tin zinc telluride SnZnTe2 (space group P3m1)
functional: LDA
unit cell volume (Z = 2): 249.5 Å³
volume per atom: 31.19 Å³

CuPdSi2O6 (space group Pmma)
functional: r2SCAN+U+rVV10
unit cell volume: 234.6 Å³
number of atoms in the cell: 20

intermetallic MnCoAl (space group P4/nmm)
functional: PBEsol
unit cell volume: 67.48 Å³
number of atoms in the cell: 6

zirconium tin oxide ZrSnO4 (space group Cmmm)
functional: PBE
unit cell volume: 157.2 Å³
number of atoms in the cell: 12
volume per atom: 13.10 Å³

barium magnesium hydride Ba2MgH6 (space group P-3m1)
functional: HSE06
unit cell volume: 126.1 Å³
number of atoms in the cell: 9
volume per atom: 14.01 Å³

Ho5O5BrCl4 (space group P4/ncc)
functional: r2SCAN+rVV10
unit cell volume: 1178 Å³
number of formula units Z: 4
volume per atom: 19.63 Å³

sodium iridium oxide Na2IrO3 (space group C2/m)
functional: r2SCAN
unit cell volume (Z = 4): 270.2 Å³

Ta3HfCN3 (space group Pm-3m)
functional: PBEsol
unit cell volume: 86.38 Å³
number of formula units Z: 1
volume per atom: 10.80 Å³